First-principles data

* ZrCoSn [P-62m]: DFT (r2SCAN) vibrational entropy (50 K) 7.8 J/(mol K), vibrational entropy (100 K) 31.2 J/(mol K), vibrational entropy (200 K) 71.7 J/(mol K), vibrational entropy (298 K) 99.0 J/(mol K), vibrational entropy (600 K) 149.7 J/(mol K), vibrational entropy (1000 K) 187.8 J/(mol K)